We ran SevenNet-l3i5 (machine-learned potential) on orthorhombic W3SeO12 [Pmm2] and found that its unit-cell volume (Z = 1) is 223.0 Å³. When tetragonal Ba2TiNbO6 [P4/mmm] is calculated with DFT (PBEsol), the unit cell volume is 131.5 Å³ and the number of formula units Z is 1. We ran BEEF-vdW on rhombohedral CaGdO2 [R-3m] and found that its unit cell volume (hexagonal axes, 12 atoms) is 176.5 Å³ and its volume per atom is 14.71 Å³. We ran r2SCAN meta-GGA on hexagonal BaHfTe3 [P63/mmc] and found that its conventional cell volume (Z = 2) is 350.9 Å³. When monoclinic Ba3Al2TiO8 [Cm] is calculated with SevenNet-0 (machine-learned potential), the unit cell volume (Z = 2) is 431.1 Å³ and the volume per atom is 15.40 Å³. When Zr2CdTl [Cmmm] is calculated with r2SCAN meta-GGA, the unit cell volume (8 atoms) is 175.1 Å³. When trigonal B6Sb [P-3m1] is calculated with r2SCAN+rVV10, the unit cell volume is 155.4 Å³ and the number of formula units Z is 2. When orthorhombic Ni6Al5Sn [Cmmm] is calculated with r2SCAN+rVV10, the unit-cell volume (Z = 2) is 294.2 Å³. We ran r2SCAN meta-GGA on orthorhombic dicobalt carbide [Pnnm] and found that its volume of the conventional unit cell is 54.06 Å³ and its number of formula units Z is 2. When PtCu5Al2 [R-3m] is calculated with DFT (PBE), the volume of the conventional unit cell (hexagonal axes) is 312.4 Å³ and the number of formula units Z is 3. When Yb-211 (BaYb2CuO5) is calculated with r2SCAN meta-GGA, the volume of the conventional unit cell is 476.6 Å³ and the number of atoms in the cell is 36. We ran DFT (PBEsol) on tetragonal HfZrTi2Fe4Ir4Ga4 [I-42m] and found that its unit cell volume is 441.6 Å³ and its number of formula units Z is 2.